Computed values

Ba2Cd(BO3)2 (C2/m) by DFT-r2SCAN -> mean force-constant self-term for Ba 107 N/m, mean force-constant self-term for Cd 141 N/m, mean force-constant self-term for B 582 N/m, mean force-constant self-term for O 273 N/m
Yb2AlSi2 (P4/mbm) by DFT-r2SCAN -> mean force-constant self-term for Yb 113 N/m, mean force-constant self-term for Al 71 N/m, mean force-constant self-term for Si 129 N/m
BaP (Pbca) by r2SCAN+rVV10 -> mean force-constant self-term for Ba 67 N/m, mean force-constant self-term for P 104 N/m
CaPtSbO6 (P-31c) by DFT-r2SCAN -> mean force-constant self-term for Ca 98 N/m, mean force-constant self-term for Pt 730 N/m, mean force-constant self-term for Sb 438 N/m, mean force-constant self-term for O 216 N/m